When AlH3 [R-3c] is calculated with HSE06 hybrid DFT, the formation enthalpy is -0.04 eV atom⁻¹. In the lab, it shows a formation enthalpy of -2.73 kcal/mol (hexagonal, 298.15 K, decomposition calorimetry).